DFT results

Calculations on a (001) slab of Pd5SrSb3 (Cmcm) with RPA, on RPBE's structures yield an E_ads(H) from the RPA of -0.49 eV.
With RPA, on RPBE's structures, we obtain for the (011) surface of NiPtGe2 (P21/m) (sites: 1) an E_ads(H) from the RPA of -0.29 eV.